crystal & symmetry & case & functional & remark & result \\
\hline
FeF₃·9H₂O & R3 & - & r²SCAN+U+rVV10 & - & net magnetic moment μ 0.16 μ_B/atom \\
Ta7W & R-3m & - & r²SCAN+rVV10 & - & D_calc 17.13 g/cm³; energy above the lowest-energy combination of other phases 14 meV atom⁻¹; cohesive energy (E_coh) 8.37 eV/atom; density of states at the Fermi energy 1.11 per eV per atom \\
Ta2ZnC & R3m & - & HSE06 & - & computed VBM–CBM gap 0.00 eV \\
chalcopyrite BeGeP₂ & - & Pm substitutional on Ge & r²SCAN with HSE06 band edges & - & relaxation energy for electron capture in charge state 0 0.34 eV; mean energy of the phonons coupled to electron capture by a center of charge 0 27 meV; lower bound to the Huang-Rhys S factor for electron capture at a centre in charge state 0 12.6 \\
InCu₂Pt₆ & P4₂/mnm & - & r²SCAN & - & DOS(EF) 0.50 per eV per atom \\
GaSr₃N₃ & P6₃/m & (0001)-oriented surface, GaSr3N3 termination above GaSr3N3, from the bulk band edges & r²SCAN & - & E_vac − E_VBM 3.63 eV \\
AlSe (aluminium monoselenide) & P6₃/mmc & at 600 K & r²SCAN+rVV10 & - & frequency at 50% cumulative lattice thermal conductivity 69 1/cm; frequency at 90% cumulative lattice thermal conductivity 113 1/cm \\
Mg5Al7O16 & P2/m & - & r²SCAN & - & mean Bader basin volume V_Bader of Mg 4.9 Å^3; mean Bader basin volume V_Bader of Al 3.2 Å^3; mean Bader basin volume V_Bader of O 13.9 Å^3 \\
orthorhombic GeSe(100)/tetragonal Nd₂O₂Te(101) & - & - & r²SCAN+rVV10 with HSE06 band edges & 4f levels left out & VBO (film relative to the substrate) -0.383 eV; CBO (film relative to the substrate) -1.22 eV \\
Ni₂SiP₄O₁₄ & C2/c & - & r²SCAN+U & - & stiffness coefficient c46 4.4 GPa \\
ScSrGe & P4/nmm & - & r²SCAN & - & DOS(EF) 0.12 per eV per atom \\
ScIn₃/N-terminated diamond(100) Schottky contact & - & - & r²SCAN with HSE06 band edges & this method failed its lab check & n-type barrier height 3.36 eV; p-type barrier height 1.93 eV \\